DFT results

Compound  Symmetry  Theory  Isotropic Poisson ratio (VRH)  Longitudinal acoustic velocity (polycrystalline average) [km s⁻¹]  Transverse sound velocity v_t of the polycrystalline aggregate [km s⁻¹]  θ_D from elastic constants [K]
cubic CaMgSi  F4̄3m  PBEsol+D3  0.223  6.575  3.928  446.6
cubic LiZnN  F4̄3m  DFT-PBEsol  0.206  7.087  4.315  669.9
orthorhombic V₂MoFe  Pmma  DFT-PBEsol  0.321  6.683  3.431  490.0
Tl2SnBr6  Fm-3m  DFT-PBEsol  0.287  2.454  1.342  142.2
cubic Cd₃SbBr₃  Pm3̄m  DFT-r2SCAN  0.310  3.547  1.862  202.9